Simulation summary

Ca3GaO (space group Pm-3m), (001) biaxial strain, ε = -1.6%; r2SCAN meta-GGA; density of states N(E) averaged over approximately EF ± 0.2 eV: 0.630 states/eV per atom
RuFeIr3 (space group C2/m); r2SCAN meta-GGA; density of states N(E) averaged over approximately EF ± 0.2 eV: 0.907 states/eV per atom; spin polarization near EF: -3.90 %; highest spin moment of any atom: 2.891 μB
Co6AlGa (space group P4/mmm); r2SCAN meta-GGA; density of states N(E) averaged over approximately EF ± 0.2 eV: 0.611 states/eV per atom; spin polarization near EF: -47.10 %; highest spin moment of any atom: 1.773 μB
CuSiP2 (space group I-42d); MN15-L; density of states N(E) averaged over approximately EF ± 0.2 eV: 0.565 states/eV per atom